Computed values

Formula, Symmetry, Case, Theory, Result
(111) SrV₄O₉ surface, P4/n, "terminated by O (out of VO₂) over O (out of VO₂), VO (out of VO₂), O, VO (out of VO₂) and O", r²SCAN+U, displacement of surface oxygen atoms away from the middle of the slab -0.52 Å
(101) Cu₃FeS₄ surface, I-42m, "terminated by half a plane of Cu over S, Cu, S and Fe", r²SCAN, displacement of surface copper atoms away from the middle of the slab -1.48 Å
(101) orthorhombic Ni₂Ge surface, -, terminated by Ge over Ni and 2 Ni, r²SCAN, displacement of surface germanium atoms away from the middle of the slab -0.09 Å
(001) Cs₂DyCl₅ surface, Pnma, terminated by Cs over Cl and 2 Cl, r²SCAN+rVV10, displacement of surface cesium atoms away from the middle of the slab -0.16 Å
(100) YHfRu₂ surface, P4/mmm, terminated by half a plane of Ru over YHf, r²SCAN, displacement of surface ruthenium atoms away from the middle of the slab -0.34 Å
(001) C₈H₆Br₂CdN₄ surface, Cmcm, terminated by Br over CdC₈N₄H₆, r²SCAN+rVV10, displacement of surface bromine atoms away from the middle of the slab 0.11 Å
(10-1) Li₃Ba₂NbN₄ surface, C2/c, terminated by Ba over N, r²SCAN, displacement of surface barium atoms away from the middle of the slab -0.10 Å
(101) DyOs₂Si₂ surface, I4/mmm, terminated by half a plane of Dy over Os, r²SCAN, displacement of surface dysprosium atoms away from the middle of the slab -0.34 Å
(111) Cu₂MnIn surface, Fm-3m, terminated by half a plane of Mn over Cu, r²SCAN, displacement of surface manganese atoms away from the middle of the slab -0.25 Å
ZrVO4, C2/m, "(010) surface, ending in ZrVO4 over ZrVO4", r²SCAN+U, displacement of surface zirconium atoms away from the middle of the slab -0.04 Å; displacement of surface vanadium atoms away from the middle of the slab -0.14 Å
(001) Mg₃Ta₂O₈ surface, C2/c, terminated by half a plane of Mg over 2 O, r²SCAN, displacement of surface magnesium atoms away from the middle of the slab -1.16 Å
TiFeP, Pnma, "(210) surface, ending in P over Ti", r²SCAN, displacement of surface phosphorus atoms away from the middle of the slab 0.05 Å
(01-12) GaAl(BO₃)₂ surface, R-3, "terminated by half a plane of O over half a plane of B₂O₂, half a plane of O and GaAl", r²SCAN, displacement of surface oxygen atoms away from the middle of the slab -1.82 Å
(101) HoAu₄ surface, I4/m, terminated by Au over Au and Ho, r²SCAN, displacement of surface gold atoms away from the middle of the slab -0.12 Å
(101) BaLa₂PdO₅ surface, P4/mbm, terminated by La over 2 O, r²SCAN, displacement of surface lanthanum atoms away from the middle of the slab -0.11 Å
(101) NbRh surface, P4/mmm, terminated by NbRh over NbRh, r²SCAN, displacement of surface niobium atoms away from the middle of the slab -0.10 Å; displacement of surface rhodium atoms away from the middle of the slab -0.08 Å
pinchite (Hg₅O₄Cl₂), -, "(010) surface, terminated by Hg over HgO₂", r²SCAN, displacement of surface mercury atoms away from the middle of the slab -0.22 Å
(021) mullite-type Bi₂Al₄O₉ surface, -, terminated by O over AlO, r²SCAN, displacement of surface oxygen atoms away from the middle of the slab 0.12 Å
(10-11) Sc₄RhPt₂Zn surface, R-3m, terminated by half a plane of Zn over Sc, r²SCAN, displacement of surface zinc atoms away from the middle of the slab -0.04 Å
wakefieldite (YVO₄), -, "(101) surface, terminated by Y over 2 O", r²SCAN, displacement of surface yttrium atoms away from the middle of the slab -0.36 Å
(001) CaCuIn₂ surface, Cmcm, terminated by In over CaCu, r²SCAN, displacement of surface indium atoms away from the middle of the slab 0.05 Å
(10-10) AlB2-type CrB₂ surface, -, terminated by half a plane of Cr over B, r²SCAN, displacement of surface chromium atoms away from the middle of the slab -0.34 Å
Ge3O4, P42/mbc, "(110) surface, ending in Ge over O", r²SCAN, displacement of surface germanium atoms away from the middle of the slab -0.37 Å
(11-20) Sr₂Zn₂Sb₂O surface, P6₃/mmc, terminated by Sr₂Zn₂Sb₂O over Sr₂Zn₂Sb₂O, r²SCAN, displacement of surface zinc atoms away from the middle of the slab -0.18 Å; displacement of surface antimony atoms away from the middle of the slab 0.18 Å; displacement of surface oxygen atoms away from the middle of the slab -0.18 Å
(100) SrS₃ surface, Aea2, terminated by S over SrS, r²SCAN+rVV10, displacement of surface sulfur atoms away from the middle of the slab -0.03 Å
SnIr2S5, P2/m, "(001) surface, ending in S over Sn", r²SCAN+rVV10, displacement of surface sulfur atoms away from the middle of the slab 0.00 Å
CuIrSiS4, Imma, "(110) surface, ending in half a plane of Cu over 2 S", r²SCAN, displacement of surface copper atoms away from the middle of the slab -0.76 Å
KCuO2, Cmcm, "(010) surface, ending in K over 2 O", r²SCAN, displacement of surface potassium atoms away from the middle of the slab -0.18 Å
(110) CsCl-type TmZn surface, -, terminated by TmZn over TmZn, r²SCAN, displacement of surface zinc atoms away from the middle of the slab -0.09 Å; displacement of surface thulium atoms away from the middle of the slab -0.01 Å
(010) BaZrSi₂O₇ surface, P2₁/c, terminated by Zr over Ba, r²SCAN, displacement of surface zirconium atoms away from the middle of the slab -0.56 Å
(10-11) In₆TeO₁₂ surface, R-3, terminated by InO₂ over In, r²SCAN, displacement of surface indium atoms away from the middle of the slab -0.20 Å
(010) NbRh₂ surface, Cmmm, terminated by half a plane of Rh over Nb, r²SCAN, displacement of surface rhodium atoms away from the middle of the slab -0.27 Å